Task: estimate the DFT-PBEsol result for In3N2As in I-4m2.
Answer: unit cell volume 228.7 Å³, number of formula units Z 2 and volume per atom 19.06 Å³

Task: estimate the DFT (r2SCAN) result for ZrMnPt6 in P4/mmm.
Answer: unit cell volume 125.1 Å³ and number of atoms in the cell 8

Q: What does HSE06+D3 give for W15Te6Se10S14 in P3?
A: The unit cell volume (Z = 1) is 869.8 Å³.

Task: estimate the DFT (r2SCAN) result for Na3LiHf2Se6 in C2/m.
Answer: unit cell volume 549.8 Å³, number of formula units Z 2 and volume per atom 22.91 Å³

Q: What does r2SCANh give for FrAt in Pm-3m?
A: The unit cell volume is 109.1 Å³ and the number of atoms in the cell is 2.

Task: estimate the PET-OMAD-S (machine-learned potential) result for TiAl in Pmma.
Answer: unit cell volume 62.97 Å³ and number of atoms in the cell 4

Q: What does MACE-MPA-0 (machine-learned potential) give for Hf2Ga in I4/mcm?
A: The unit cell volume is 234.6 Å³ and the number of formula units Z is 4.

Task: estimate the hybrid DFT (HSE06) result for SnAs2O7 in P63/m.
Answer: unit cell volume 313.2 Å³ and number of formula units Z 2

Task: estimate the SCAN result for cubic BaPbO3 in Pm-3m.
Answer: unit cell volume 79.98 Å³ and number of atoms in the cell 5

Q: What does r2SCAN+D3(BJ) give for CaCdO2 in P4/mmm?
A: The unit cell volume (Z = 1) is 52.74 Å³ and the volume per atom is 13.18 Å³.

Q: What does PET-OMat-S (machine-learned potential) give for Ta3Nb4Co6 in R-3m?
A: The unit cell volume (hexagonal axes, 39 atoms) is 561.5 Å³ and the volume per atom is 14.40 Å³.

Q: What does DFT (r2SCAN) give for Mo3Si5B in Cmcm?
A: The unit cell volume (Z = 4) is 451.1 Å³ and the volume per atom is 12.53 Å³.

Task: estimate the DFT (r2SCAN) result for Cu4Au3Al in Immm.
Answer: unit cell volume (Z = 2) 225.4 Å³

Task: estimate the EAM (force field) result for Au3Pd in P63/mmc.
Answer: unit cell volume (Z = 2) 131.6 Å³ and volume per atom 16.44 Å³

Q: What does DFT-PBE give for TlI-type AgCl?
A: The unit cell volume (Z = 4) is 171.4 Å³.

Task: estimate the DFT-PBEsol result for scheelite-type BaMoO4 in I41/a.
Answer: unit cell volume (24 atoms) 392.1 Å³

Q: What does r2SCAN+rVV10 give for CdSi4P4Cl2 in P-3m1?
A: The unit cell volume is 237.7 Å³ and the number of atoms in the cell is 11.

Q: What does PET-OMAD-S (machine-learned potential) give for Cd5MgS4TeSe in Pm?
A: The unit cell volume (12 atoms) is 316.2 Å³.

Q: What does PET-OMat-S (machine-learned potential) give for zinc blende ZnS in F-43m?
A: The unit cell volume (Z = 4) is 161.6 Å³.

Task: estimate the r2SCAN+U result for CdMnO2 in R-3m.
Answer: unit cell volume (hexagonal axes) 144.1 Å³ and number of atoms in the cell 12

Task: estimate the rigid-ion Morse (force field) result for Sr2Zn3O5 in Immm.
Answer: unit cell volume (20 atoms) 255.7 Å³ and volume per atom 12.78 Å³

Q: What does DFT-PBE give for ZrCoBi in F-43m?
A: The unit cell volume is 240.2 Å³ and the number of formula units Z is 4.

Task: estimate the optPBE-vdW result for Mg3Ga in Pm-3m.
Answer: unit cell volume (Z = 1) 82.62 Å³

Task: estimate the SevenNet-0 (machine-learned potential) result for Y2Hf2Ir3 in R-3m (remark: doubtful: it relaxed to a cell whose proportions differ from the given one's by over 8%).
Answer: unit cell volume (hexagonal axes, Z = 3) 464.7 Å³

Task: estimate the DFT (r2SCAN) result for 4H-Ag in P63/mmc.
Answer: unit cell volume (4 atoms) 69.36 Å³

Q: What does SCAN give for CaIrCuSi2 in I-4m2?
A: The unit cell volume (Z = 2) is 161.8 Å³.

Task: estimate the DFT (r2SCAN) result for Ba6TiO8 in Fm-3m.
Answer: unit cell volume (60 atoms) 1209 Å³

Q: What does vdW-DF3-opt1 give for TaIr in Pm-3m?
A: The unit cell volume (2 atoms) is 32.41 Å³.

Q: What does DFT (r2SCAN) give for HfZrMo2O10 in P-1?
A: The unit cell volume is 228.8 Å³, the number of formula units Z is 1 and the volume per atom is 16.34 Å³.

Q: What does DFT (r2SCAN) give for Chevrel-phase EuMo6Se8?
A: The unit cell volume (hexagonal axes) is 962.6 Å³ and the number of atoms in the cell is 45.

Task: estimate the hybrid DFT (HSE06) result for BaSr2CaSb2O in I4mm.
Answer: unit cell volume 437.6 Å³ and number of atoms in the cell 14

Q: What does hybrid DFT (HSE06) give for ScInGaAlS6 in R3?
A: The unit cell volume (hexagonal axes, 30 atoms) is 591.5 Å³ and the volume per atom is 19.72 Å³.